DFT results

Mo6NiSe8 [P1] / r2SCAN meta-GGA / electrons per atom (filled shells, Ni 3d): 8.8 / band centre from the Fermi level (filled shells, Ni 3d): -1.81 eV / electrons per atom (filled shells, Mo 4d): 5.2 / band centre from the Fermi level (filled shells, Mo 4d): -2.59 eV / electrons per atom (filled shells, Se 4p): 4.4 / band centre from the Fermi level (filled shells, Se 4p): -3.52 eV